Calculated properties

WFeRuZn in F-43m, #216 | r2SCAN | number of electrons in occupied 3d states per Zn atom: 9.9 | normalized first moment of the occupied Zn 3d projected density of states about EF: -7.38 eV
Tb(HCO2)3 in R3m | r2SCAN | number of electrons in occupied 5d states per Tb atom: 1.2 | normalized first moment of the occupied Tb 5d projected density of states about the VBM: -3.97 eV | number of electrons in occupied 1s states per H atom: 0.8 | normalized first moment of the occupied H 1s projected density of states about the VBM: -5.60 eV | number of electrons in occupied 2p states per C atom: 2.0 | normalized first moment of the occupied C 2p projected density of states about the VBM: -5.86 eV
Ca5Bi3 in P6_3/mcm, #193 | r2SCAN+rVV10 | number of electrons in occupied 6s states per Bi atom: 1.8 | normalized first moment of the occupied Bi 6s projected density of states about EF: -11.18 eV | number of electrons in occupied 6p states per Bi atom: 4.9 | normalized first moment of the occupied Bi 6p projected density of states about EF: -2.65 eV
K3Ce3ThSe8 in R-3m, #166 | r2SCAN+rVV10 | number of electrons in occupied 5f states per Th atom: 0.6 | normalized first moment of the occupied Th 5f projected density of states about the VBM: -2.07 eV | number of electrons in occupied 4p states per Se atom: 4.7 | normalized first moment of the occupied Se 4p projected density of states about the VBM: -2.64 eV
Ag5F7 in P-1, #2 | r2SCAN | number of electrons in occupied 4d states per Ag atom: 9.7 | normalized first moment of the occupied Ag 4d projected density of states about the VBM: -1.77 eV | number of electrons in occupied 2p states per F atom: 5.7 | normalized first moment of the occupied F 2p projected density of states about the VBM: -3.99 eV
RbKLiI3 in C2/m, #12 | r2SCAN+rVV10 | number of electrons in occupied 4p states per Rb atom: 6.0 | normalized first moment of the occupied Rb 4p projected density of states about the VBM: -9.70 eV | number of electrons in occupied 3p states per K atom: 6.0 | normalized first moment of the occupied K 3p projected density of states about the VBM: -12.63 eV | number of electrons in occupied 5p states per I atom: 5.7 | normalized first moment of the occupied I 5p projected density of states about the VBM: -0.92 eV
Cu4Zn2Ga3 in C2/m, #12 | r2SCAN | number of electrons in occupied 3d states per Cu atom: 9.7 | normalized first moment of the occupied Cu 3d projected density of states about EF: -3.51 eV | number of electrons in occupied 3d states per Zn atom: 10 | normalized first moment of the occupied Zn 3d projected density of states about EF: -7.83 eV | number of electrons in occupied 4s states per Ga atom: 1.4 | normalized first moment of the occupied Ga 4s projected density of states about EF: -6.60 eV
Sr2Au4GaAl3 in P-4m2 | r2SCAN | number of electrons in occupied 3p states per Al atom: 2.5 | normalized first moment of the occupied Al 3p projected density of states about EF: -2.98 eV
YIn2 in Imma, #74 | r2SCAN | number of electrons in occupied 4d states per Y atom: 2.1 | normalized first moment of the occupied Y 4d projected density of states about EF: -1.75 eV | number of electrons in occupied 5s states per In atom: 1.0 | normalized first moment of the occupied In 5s projected density of states about EF: -6.10 eV | number of electrons in occupied 5p states per In atom: 2.2 | normalized first moment of the occupied In 5p projected density of states about EF: -2.87 eV
ScCuZn2 in F-43m | r2SCAN | number of electrons in occupied 3d states per Sc atom: 2.5 | normalized first moment of the occupied Sc 3d projected density of states about EF: -1.88 eV | number of electrons in occupied 3d states per Cu atom: 9.7 | normalized first moment of the occupied Cu 3d projected density of states about EF: -3.17 eV | number of electrons in occupied 3d states per Zn atom: 9.9 | normalized first moment of the occupied Zn 3d projected density of states about EF: -7.42 eV
BiInO4 in P2/c | r2SCAN | number of electrons in occupied 5p states per In atom: 0.7 | normalized first moment of the occupied In 5p projected density of states about the VBM: -2.78 eV | number of electrons in occupied 2p states per O atom: 4.9 | normalized first moment of the occupied O 2p projected density of states about the VBM: -1.84 eV
Ba4Fe2S4I5 in I4/m, #87 | r2SCAN+rVV10 | number of electrons in occupied 5p states per Ba atom: 6.0 | normalized first moment of the occupied Ba 5p projected density of states about the VBM: -12.85 eV | number of electrons in occupied 3d states per Fe atom: 6.4 | normalized first moment of the occupied Fe 3d projected density of states about the VBM: -3.23 eV | number of electrons in occupied 3p states per S atom: 5.0 | normalized first moment of the occupied S 3p projected density of states about the VBM: -2.69 eV
HfPtGa in P-62m | r2SCAN | number of electrons in occupied 5d states per Hf atom: 2.9 | normalized first moment of the occupied Hf 5d projected density of states about EF: -3.22 eV | number of electrons in occupied 5d states per Pt atom: 8.8 | normalized first moment of the occupied Pt 5d projected density of states about EF: -4.52 eV | number of electrons in occupied 4s states per Ga atom: 1.1 | normalized first moment of the occupied Ga 4s projected density of states about EF: -7.46 eV
Sc3SnO in P4/mbm, #127 | r2SCAN | number of electrons in occupied 2p states per O atom: 5.0 | normalized first moment of the occupied O 2p projected density of states about EF: -6.66 eV
RhPdSi in F-43m, #216 | r2SCAN | number of electrons in occupied 4d states per Rh atom: 8.5 | normalized first moment of the occupied Rh 4d projected density of states about EF: -2.59 eV | number of electrons in occupied 4d states per Pd atom: 9.2 | normalized first moment of the occupied Pd 4d projected density of states about EF: -3.72 eV | number of electrons in occupied 3p states per Si atom: 2.6 | normalized first moment of the occupied Si 3p projected density of states about EF: -4.38 eV
CsBaCrCl6 in P312, #149 | r2SCAN+U+rVV10 | number of electrons in occupied 3p states per Cl atom: 5.6 | normalized first moment of the occupied Cl 3p projected density of states about the VBM: -1.27 eV